Simulation summary

With GGA-PBEsol, we obtain for corundum vanadium sesquioxide [R-3c] (-1% (11-20) biaxial strain) a N(E) within ~0.2 eV of E_F of 0.323 states/eV per atom, an electron spin polarization in an energy window around E_F of 31.10 %, a largest local spin magnetic moment μ_spin of 0.854 μ_B, a strain energy per atom of 2.515 meV per atom and a mean biaxial stress (tension positive) of -4.219 GPa. As measured, unstrained V2O3 (R-3c) has an ordered moment of 1.2 μB (for V).
With HSE06 hybrid DFT, we obtain for ZrSc3 [P-6m2] a N(E) within ~0.2 eV of E_F of 1.504 states/eV per atom and a mean Fermi velocity ⟨v_F⟩ of 2.443 10⁵ m/s.